## tetragonal Zn₂SnSiAs₄ (#82)
r2SCAN+rVV10 results
density: 5.20 g/cm^3
E_hull (compound itself excluded from the hull): 7 meV atom⁻¹
atomisation energy per atom: 3.24 eV per atom

## cubic Ti₇WN₈ (#225)
r2SCAN results
density: 6.86 g/cm^3
atomisation energy per atom: 6.65 eV per atom
density of states at the Fermi level: 0.41 per eV per atom

## a-(In₂O₃)₀.₂₁₉(MgO)₀.₃₈₇(ZnO)₀.₃₂₃(Ga₂O₃)₀.₀₇₁
r2SCAN+rVV10 results
remark: a learned potential made the glass
density: 5.41 g/cm^3

## tetragonal Y₄CGe₂ (#139)
r2SCAN results
density: 5.110 g/cm^3
⟨dNN⟩: 2.577 angstrom
unit-cell edge length a: 4.685 angstrom
lattice constant c: 15.19 angstrom
average of the 9 shortest interatomic distances from the Ge site: 3.210 angstrom

## WNiBe (Pnma)
r2SCAN results
density: 12.71 g/cm^3
E_hull (compound itself excluded from the hull): 119 meV atom⁻¹
atomisation energy per atom: 5.66 eV per atom
density of states at the Fermi level: 0.46 per eV per atom

## trigonal Pt₃Te₄ (#164)
r2SCAN+D4 results
density: 11.31 g/cm^3
E_hull (compound itself excluded from the hull): 142 meV atom⁻¹
density of states at the Fermi level: 0.44 per eV per atom

## Na3Sc2Se3 (R-3m)
r2SCAN results
density: 3.06 g/cm^3
E_hull (compound itself excluded from the hull): 48 meV atom⁻¹
atomisation energy per atom: 3.71 eV per atom
density of states at the Fermi level: 0.36 per eV per atom

## orthorhombic Rh₅Sn₃ (#55)
r2SCAN results
density: 11.31 g/cm^3
E_hull (compound itself excluded from the hull): 4 meV atom⁻¹
atomisation energy per atom: 5.02 eV per atom
density of states at the Fermi level: 0.69 per eV per atom